First-principles data

Compound; Space group; Theory; Result
In3Ga2Sb5; I4/mmm; r²SCAN+rVV10; "density 6.80 g/cm³; energy above competing phases 275 meV/atom; cohesive energy 2.73 eV/atom; states at Fermi level 0.47 per eV per atom"
AgFeO(SeO3); Pca21, orthorhombic; r²SCAN+U+rVV10; "density 5.41 g/cm³; energy above competing phases 84 meV/atom"